{"formula": "trigonal Hf₅Hg₃N₃", "sg": "#156", "xc": "r²SCAN", "shear modulus [GPa]": 69, "Young's modulus [GPa]": 180}
{"formula": "monoclinic AgFe(SeO₄)₂", "sg": "#12", "case": "at a temperature of 300 K", "xc": "r2SCAN+U", "cubic forces at classical thermal displacements percent of harmonic": 16}
{"formula": "2H-SiC", "case": "ε_[0001] = -4.5%, uniaxial", "xc": "mBEEF", "energy relative to the unstrained cell [meV/atom]": 38.84, "uniaxial stress, positive in tension [GPa]": -27.03}
{"formula": "orthorhombic La₂NBr₂F", "sg": "#72", "case": "electron self-trapping", "xc": "r²SCAN", "remark": "no self-trapped carrier was found", "trapping energy [eV]": 0.00}